First-principles data

In3AlN4 (C2/m) was studied in GFN1-xTB (tight binding), where its volume equals 13 Å³ per atom.
Within DFT (PBEsol), Th$_2$GeO$_6$ (Ccce) is found to have a density of 8.89 g/cm³.
AcCl$_3$ (P6$_3$/m) was studied in r2SCAN+rVV10, where its formation energy equals -3.0 eV per atom.
Within GFN1-xTB (tight binding), InB$_3$P$_4$ (I$\bar{4}$2m) is found to have a volume of 15 Å³ per atom.
Within PBEsol+DMFT at 600 K with U = 3.9 eV, CrRbCl$_3$ (P4/mbm) (u: 3.9, double counting: following, kelvin: 600) is found to have a magnetic ions' share of the states at the poorer edge of the gap by DMFT, taken as 0 if there is no gap or a wide band sets it of 78 %.
Within r2SCAN, harmonic, antifluorite Ca$_2$Si is found to have a lowest optical phonon at Γ (negative if imaginary) by r2SCAN of 194 cm⁻¹, a highest phonon at Γ without the LO shift by r2SCAN of 227 cm⁻¹, a lowest phonon among the waves that double the cell (negative if imaginary) by r2SCAN of 79 cm⁻¹, a most imaginary phonon (negative, or 0 if there is none) by r2SCAN of 0 cm⁻¹, a top of the phonon spectrum by r2SCAN of 292 cm⁻¹ and a mean phonon frequency by r2SCAN of 176 cm⁻¹.
Within HSE06 hybrid DFT, AgCuBr2 (P-4m2) is found to have a calculated band gap of 2.0 eV.
Within r2SCAN+rVV10, HgRe$_2$Ti$_4$ (P4/nmm) is found to have a density of 11.04 g/cm³, a cohesive energy of 5.49 eV/atom and a states at Fermi level of 0.47 per eV per atom.
Within r2SCAN+rVV10, Na2ZnSnSe4 (I-4) is found to have a density of 4.13 g/cm³ and a cohesive energy of 3.17 eV/atom.
A (11$\bar{2}$0)-oriented surface of MgSiN$_2$ (R3m) (7.7 Å film) was studied in DFT (PBE), where its surface electron affinity equals 3.3 eV.
Heusler AlMnAu$_2$ was studied in r2SCAN meta-GGA, where its largest atomic moment equals 4.10 μB, its magnetisation equals 0.75 T, its size of the spin polarisation at Fermi level equals 31 % and its lead of parallel spins over the best other order equals 5 meV per magnetic atom. As measured, it has a saturation magnetisation of 0.406 T (0 K).
BeICl (P4$_2$/nmc) was studied in r2SCAN+rVV10, where its density equals 3.58 g/cm³, its energy above competing phases equals 34 meV/atom and its cohesive energy equals 3.36 eV/atom.
Within optB86b-vdW, TcW$_2$AsSe$_5$ (Cm) is found to have a density of 8.53 g/cm³ and an energy above competing phases of 53 meV/atom.
Within r2SCAN meta-GGA, Au$_3$Mg (Pm$\bar{3}$m) is found to have a net magnetic moment of 0.0 μB per atom.
Within r2SCAN meta-GGA, In$_4$SiO$_4$ (I4$_1$/a) is found to have a density of 5.45 g/cm³, an energy above competing phases of 157 meV/atom and a cohesive energy of 4.40 eV/atom.
Within r2SCAN meta-GGA, Rb2W4O13 (P2) is found to have a density of 6.29 g/cm³, an energy above competing phases of 16 meV/atom and a cohesive energy of 6.06 eV/atom.